First-principles data

Within r2SCAN+rVV10, MgCdSb4 (F222) is found to have an E_f of -0.13 eV per atom.
WIn₂O₄ (No. 8) (spin-paired calculation) was studied in r2SCAN meta-GGA, where its E_f equals -1.69 eV per atom.
Within r2SCAN meta-GGA, ScBa₃Sb₂O₉ (No. 164) is found to have an E_f of -2.67 eV per atom.
Within MACE-MPA-0 (machine-learned potential), Nb₅W₂ (No. 166) is found to have an E_f of -0.02 eV per atom.
Within DFT (PBEsol), In2AlGaTe4 (I-42m) is found to have an E_f of -0.30 eV per atom.
Sc2CuS (Cmcm) was studied in r2SCAN+rVV10, where its E_f equals -1.21 eV per atom.
Within r2SCAN+U, CrEuF₅ (No. 14) is found to have an E_f of -3.53 eV per atom.
Within HSE06 hybrid DFT, ZnAlZr (No. 107) is found to have an E_f of -0.29 eV per atom.
IrNbTaZr (No. 216) was studied in r2SCAN meta-GGA, where its E_f equals -0.45 eV per atom.
Cu₃Pt₂Mn₂ (No. 12) was studied in r2SCAN meta-GGA, where its E_f equals -0.31 eV per atom.
Be₄CdTe₅ (No. 119) was studied in r2SCAN+rVV10, where its E_f equals -0.44 eV per atom.
Zr4Si2CN (P-3m1) was studied in MS1, where its E_f equals -0.96 eV per atom.
Within r2SCAN meta-GGA, Ca2CuIn (Cm) is found to have an E_f of -0.32 eV per atom.
LaSi₃Ge₂ (No. 44) was studied in r2SCAN meta-GGA, where its E_f equals -0.15 eV per atom.
Within r2SCAN meta-GGA, Al3BS6 (P63) is found to have an E_f of -1.02 eV per atom.
Within WC, Ag2MnPbSe4 (I-42m) (remark: doubtful: it relaxed to a cell whose proportions differ from the given one's by over 8%) is found to have an E_f of -0.16 eV per atom.
Within r2SCAN meta-GGA, Mn₂Yb (No. 40) is found to have an E_f of -0.03 eV per atom.
NbFeO₄ (No. 59) was studied in r2SCAN+U, where its E_f equals -2.45 eV per atom.
Ba2MgAu (P4/mmm) was studied in PET-MAD-S 1.6 (machine-learned potential), where its E_f equals -0.45 eV per atom.
Within r2SCAN+rVV10, CeTlLiSe₃ (No. 11) is found to have an E_f of -1.36 eV per atom.
TiZnY₂O₆ (No. 14) was studied in r2SCAN meta-GGA, where its E_f equals -3.30 eV per atom.
Within r2SCAN meta-GGA, LiCo6Ni4 (P-3m1) is found to have an E_f of 0.02 eV per atom.
Within MACE-MPA-0 (machine-learned potential), IrCu2Al (I4/mmm) is found to have an E_f of -0.25 eV per atom.
Mg₇Ca (No. 225) was studied in r2SCAN meta-GGA, where its E_f equals 0.04 eV per atom.
GaY₄N₅ (No. 71) was studied in DFT-LDA (remark: doubtful: it includes the strain energy of another functional's geometry), where its E_f equals -1.64 eV per atom.
Within optB88-vdW, CdP₂ (No. 194) is found to have an E_f of 0.06 eV per atom.
Within SevenNet-0 (machine-learned potential), VCsCl₆ (No. 166) is found to have an E_f of -1.36 eV per atom.
Within DFT (PBEsol), YTiPt (P4/nmm) is found to have an E_f of -0.82 eV per atom.
GaRu₅Nb₂B₂ (No. 127) was studied in r2SCAN meta-GGA, where its E_f equals -0.56 eV per atom.
Within r2SCAN meta-GGA, antiperovskite Mn3NiN (Pm-3m) is found to have an E_f of -0.36 eV per atom.
Ga₅Al₂N₄As₃ (No. 44) was studied in GAM (remark: doubtful: it includes the strain energy of another functional's geometry), where its E_f equals 0.10 eV per atom.
Within r2SCAN+U, FeLuSr₂O₆ (No. 225) is found to have an E_f of -2.73 eV per atom.